First-principles data

1. Cs1 Cu2 Gd1 P2 (No. 164): r2SCAN meta-GGA volume 22.1 Å³ per atom
2. Co1 Ge1 Ni2 (No. 139): r2SCAN meta-GGA density 9.20 g/cm³